DFT results

Crystal; Symmetry; System; Theory; Remark; Result
Zr2MoAu (110); P4/mmm, No. 123; 9.6 Å thick film; DFT (PBEsol); -; N(E) within ~0.2 eV of E_F 0.937 states/eV per atom
NiAs-type scandium monotelluride; -; -1.5% uniaxial deformation along [11-20]; r2SCAN meta-GGA; -; "N(E) within ~0.2 eV of E_F 0.765 states/eV per atom; average electron speed at the Fermi level 3.090 10⁵ m/s"
La3Pt2NiZnSn2; Amm2; (010) surface, 12.9 Å film; DFT (PBEsol); doubtful: the average over energy may be far from the value at the Fermi level itself, and can even change the other way; N(E) within ~0.2 eV of E_F 0.707 states/eV per atom
TiPt3Al5; Imm2, No. 44; uniaxial [100] strain of +3%, laterally clamped; WC; -; N(E) within ~0.2 eV of E_F 0.595 states/eV per atom
BaSrCuAg; F-43m; on the lattice of BaSrPdAg; DFT-LDA; -; "N(E) within ~0.2 eV of E_F 0.724 states/eV per atom; average electron speed at the Fermi level 4.884 10⁵ m/s"
LaPdAl; P-6m2, No. 187; -; r2SCAN meta-GGA; -; "N(E) within ~0.2 eV of E_F 0.764 states/eV per atom; average electron speed at the Fermi level 4.551 10⁵ m/s; direction-averaged Drude plasma frequency 4.532 eV; Drude plasma frequency for light polarized in the basal plane 4.737 eV; intraband plasma frequency ω_p (E ∥ c) 4.089 eV; ρ × λ (directional average) 12.69 10⁻¹⁶ Ω m²"
TaCuAl2; P4/mmm; on the lattice of TaCuGa2; MS1; -; "N(E) within ~0.2 eV of E_F 0.259 states/eV per atom; average electron speed at the Fermi level 6.548 10⁵ m/s"
Cu2AgZn; Pm, No. 6; -; HSE06 hybrid DFT; -; N(E) within ~0.2 eV of E_F 0.212 states/eV per atom